DFT results

- Ca2Mg2Cu3 (space group C2/m): r²SCAN volume of the unit cell 611.2 Å³, number of atoms in the cell 28
- CsGeSe2 (space group C2/m): r2SCAN+rVV10 unit cell volume (Z = 4) 562.9 Å³
- BeHg2Se2Te (space group P3m1): r²SCAN conventional cell volume (6 atoms) 162.7 Å³, volume per atom 27.12 Å³
- Ca2H2O (space group P-3m1): r2SCAN+rVV10 volume of the conventional unit cell (5 atoms) 64.65 Å³
- Fe5Co2MnPtNi (space group Pm): SevenNet-l3i5 (machine-learned potential) cell volume V (10 atoms) 116.1 Å³
- orthorhombic BaH2: HSE06 volume of the conventional unit cell 221.6 Å³, number of atoms in the cell 12
- Mg2IrH7 (space group Fm-3m): PBE unit cell volume (40 atoms) 297.6 Å³
- RbK2AgF6 (space group P21/c): r²SCAN volume of the conventional unit cell (20 atoms) 366.6 Å³
- ScInN2 (space group P3m1): PBEsol cell volume V 142.1 Å³, number of atoms in the cell 12, volume per atom 11.84 Å³
- Li3Sr2CrN4 (space group C2/c): r²SCAN unit-cell volume (40 atoms) 499.2 Å³, volume per atom 12.48 Å³
- Y3ScAl2In2N8 (space group P2/m): PBEsol cell volume V (16 atoms) 193.1 Å³
- La2RuGaO6 (space group I4/m): MACE-MPA-0 (machine-learned potential) volume of the conventional unit cell 248.0 Å³, number of atoms in the cell 20
- YAuSe2 (space group P3m1): r2SCAN+rVV10 volume of the unit cell (4 atoms) 101.4 Å³
- CdB2TiO6 (space group R-3): MACE-MPA-0 (machine-learned potential) cell volume (hexagonal axes) 313.8 Å³, number of formula units Z 3
- Rh2IrPt4Cu2 (space group I4/mmm): r2SCAN+rVV10 unit cell volume 249.1 Å³, number of formula units Z 2, volume per atom 13.84 Å³
- HfTaNbCu (space group F-43m): HSEsol+SOC volume of the conventional unit cell (Z = 4) 270.0 Å³
- Ti2NbGe6 (space group C222): r2SCAN+D3(BJ) volume of the unit cell 280.9 Å³, number of formula units Z 2
- SrFe2Ni3 (space group P6/mmm): r²SCAN unit-cell volume 89.82 Å³, number of formula units Z 1
- GaAl7 (space group P4/mmm): PBE unit cell volume (8 atoms) 133.0 Å³, volume per atom 16.62 Å³
- Ti4Mn4Al (space group R-3): PBEsol unit cell volume (hexagonal axes) 704.2 Å³, number of atoms in the cell 54, volume per atom 13.04 Å³
- NaTlBi2S4 (space group C2/m): r2SCAN+rVV10 unit-cell volume (Z = 2) 403.4 Å³
- Ge4S7Te (space group R3m): HSE06 conventional cell volume (hexagonal axes) 746.0 Å³, number of formula units Z 3
- Sr3CaSe4 (space group Cmmm): r²SCAN cell volume 475.0 Å³, number of formula units Z 2, volume per atom 29.69 Å³
- ZrNbAs (space group I4/mmm): HSE06 volume of the conventional unit cell (Z = 4) 218.4 Å³